| formula | space group | system | lab value | method | result |
|---|---|---|---|---|---|
| tetragonal La2RhIn8 | P4/mmm, #123 | - | - | r²SCAN | electron phonon coupling lambda 0.36; three lowest branches share of lambda 16 %; superconducting temperature 0.00 K; superconducting temperature anisotropic 0.00 K; Sommerfeld coefficient with phonon enhancement 13 mJ/(K² mol of formula units); states of both spins at Fermi level 0.37 per eV per atom |
| orthorhombic MnPt3O6 | Cmmm, #65 | - | - | r2SCAN+U | rms displacement along one axis at 298 K (Mn) 0.084 Å; rms displacement along one axis at 298 K (Pt) 0.051 Å; rms displacement along one axis at 298 K (O) 0.068 Å |
| Co4Pt | I4/m | - | - | r²SCAN | unscreened plasma energy of free electrons 6.28 eV; plasmonic quality −ε1/ε2 at 633 nm 0.46; sunlight absorbed by an opaque piece 29 %; daylight through a 10 nm film 20 %; width of hyperbolic range 0.00 eV; mean interband ε2 from 800 to 2500 nm 47 |
| Sr2MgTaO6 | Fm-3m | - | - | r²SCAN | states at the Fermi level 0.33 per eV per atom |
| Sc4CN | C2/m | (010) surface, 9.7 Å film | - | r2SCAN+D3(BJ) | density of states within about 0.2 eV of the Fermi level 0.745 states/eV per atom |
| orthorhombic Mg2Ag4Sn | Immm, #71 | - | - | r²SCAN | states at Fermi level with spin-orbit coupling 0.31 per eV per atom |
| tetragonal ordered Mg3In0.8Ga0.2 | P4/mmm, #123 | - | - | r²SCAN | elastic constant (C11) 71.7 GPa; elastic constant (C12) 31.6 GPa; elastic constant (C13) 31.2 GPa; elastic constant (C33) 72.7 GPa; elastic constant (C44) 26.4 GPa; elastic constant (C66) 25.3 GPa |
| chromium dioxide (100)/titanium disilicide (010) [Cmcm] junction, lattice match 3 | - | - | - | r2SCAN+rVV10 | work of separation 3.41 J/m²; shortest distance across 1.76 Å; contact potential 2.57 eV |
| indium (101)/Zr2InN (0001) junction, lattice match 2 | - | - | - | r2SCAN+rVV10 | work of separation 3.24 J/m²; shortest distance across 3.07 Å; contact potential -0.591 eV |
| Ba3Pb2(BO3)3Br | C2221 | - | - | r²SCAN | refractive indices for light polarised (along a) 1.915; refractive indices for light polarised (along b) 1.917; refractive indices for light polarised (along c) 1.925 |
| monoclinic AgVO3 | P2_1/m, #11 | - | AgVO3 (orthorhombic): density 5200 kg/m³, or 5.2 g/cm³ | r²SCAN | energy above hull 58 meV/atom; cohesive energy 5.01 eV/atom; density 4.34 g/cm³ |
| MgRh4Sn6 | I-42m | - | - | r²SCAN | states at Fermi level with spin-orbit coupling 0.24 per eV per atom |